[r²SCAN+rVV10] C18H28CuF2N4O6 (P-1): mean Bader basin volume (N) = 12.7 Å³, mean Bader basin volume (H) = 4.9 Å³, mean Bader basin volume (Cu) = 10.2 Å³, mean Bader basin volume (C) = 9.6 Å³, mean Bader basin volume (O) = 17.1 Å³, mean Bader basin volume (F) = 16.7 Å³